## Zr4NiGa (101) (P4/mcc, #124), 6.1 Å thick
HSE06 hybrid DFT results
calculated VBM–CBM gap: 0.0 eV

## MgSc4In5Te10 (C2/m, #12)
r²SCAN+rVV10 results
modulus of rigidity (G): 25 GPa
tensile modulus: 62 GPa

## ReBr4 (C2/m)
r²SCAN+rVV10 results
energy offset ΔE to the next same-spin valence band: 0.04 eV

## MoCoPt6 (C2/m, #12)
r2SCAN meta-GGA results
mean atoms-in-molecules (AIM) basin volume for Mo: 12.0 Å^3
mean atoms-in-molecules (AIM) basin volume for Co: 10.1 Å^3
mean atoms-in-molecules (AIM) basin volume for Pt: 16.1 Å^3

## Sr2NiTaO6 (Fm-3m)
r²SCAN+U results
remark: metallic, and in good metals electrons carry most of the heat
bulk-to-shear modulus ratio: 2.33
longitudinal wave velocity: 5.99 km/s
shear sound velocity: 3.13 km/s
mean sound speed: 3.50 km/s
Debye temperature θD: 454 K
theoretical minimum κL: 1.3 W/m-K

## Pm-3m TiIr3(110) on Fm-3m NbC(100)
r²SCAN+rVV10 results
work of interfacial separation: 3.53 J/m²
minimum interfacial distance: 2.03 Å
work function difference (TiIr3 minus NbC): 1.07 eV

## S_Ge or S_Si substitutional defect at the Ti5Si3(0001)/Si0.5Ge0.5(111) interface, 1.88×10¹⁴ cm⁻²
r2SCAN meta-GGA results
remark: another sort of site lies lower; a lone dopant may differ; an idealized interface; this method failed its lab check
electron barrier change due to interface doping, ΦBn(doped) − ΦBn(clean): -0.03 eV

## Sr3Lu4O9 (R32)
HSE06 hybrid DFT results
density: 7.455 g/cm3
mean nearest-neighbour distance: 2.231 Å
lattice constant a: 5.872 Å
unit-cell parameter c: 24.77 Å
average distance from the Sr site to its first coordination shell: 2.554 Å

## Na2ZrO3 (C2/c, #15), lattice parameters set to Na2TiO3 values
r²SCAN+D3(BJ) results
εs: 6

## ordered Ga0.25Al1.75O3 (R-3, #148), Mg on the Al site, 18f position, fractional coordinates 0.0, 0.5, 0.15, synthesis conditions most favouring the defect
r²SCAN with HSE06 band edges results
remark: further charges may be stable
formation energy at the VBM for charge state +1: 2.42 eV
formation energy at the VBM for charge state 0: 2.11 eV
formation energy at the VBM for charge state -1: 3.69 eV

## NbCo2Rh (P4/mmm)
r2SCAN meta-GGA results
plasma frequency: 4.25 eV
root-mean-square Fermi velocity: 3.65 ×10⁵ m/s
bulk resistivity × electron mean free path: 12.0 ×10⁻¹⁶ Ω m²
lowest plasma frequency ωp: 4.05 eV
plasma frequency along the direction where it is highest: 4.35 eV
ρλ product along the best axis: 11.3 ×10⁻¹⁶ Ω m²

## Ba2CeF8 (C2/m)
r2SCAN meta-GGA results
effective mass of electrons: 30.00 m_e